Computed values

compound & space group & system & method & remark & lattice thermal conductivity along the most conductive direction at room temperature (BTE, r2SCAN+U) [W/m-K] & orientation-averaged κ$_{ph}$ at room temperature with all elements monoisotopic (Boltzmann transport, r2SCAN with a Hubbard U correction) [W/m-K] & lattice thermal conductivity along the a axis at room temperature from the Boltzmann transport equation with r2SCAN+U [W/m-K] & κ$_{lat}$,b (300 K, BTE, r²SCAN+U) [W/m-K] & c-axis lattice thermal conductivity at room temperature from the Boltzmann transport equation with r2SCAN+U [W/m-K] \\
\hline
MgCo(CO3)2 & R-3 & temperature: 300 & r2SCAN+U & without scattering by spins & 11.01 & 10.69 & 11.01 & 11.01 & 9.75 \\